Rb2CaPu3O12 in P-1
functional: r2SCAN+U
mean atoms-in-molecules (AIM) charge on Rb: 0.91 e
mean atoms-in-molecules (AIM) charge on Ca: 1.64 e
mean atoms-in-molecules (AIM) charge on Pu: 2.76 e
mean atoms-in-molecules (AIM) charge on O: -0.98 e

Co2NiIr in I-4m2
functional: r²SCAN
shortest Co–Co distance: 2.55 Å
shortest Co–Ir distance: 2.55 Å
shortest Co–Ni distance: 2.55 Å

Rh3PtGe2 in Pmc21
functional: r²SCAN
remark: metallic, and in good metals electrons carry most of the heat
Pugh ratio (K/G): 3.39
longitudinal sound velocity vL: 4.89 km s⁻¹
shear wave velocity: 2.25 km s⁻¹
mean sound velocity vm: 2.53 km s⁻¹
Debye temperature θD: 311 K
κL,min: 0.89 W/(m K)

ZrHf3CN3 in Amm2, No. 38
functional: PET-OMAD-S (machine-learned potential)
softest optical mode frequency at q = 0 (negative if unstable): 119.0 cm^-1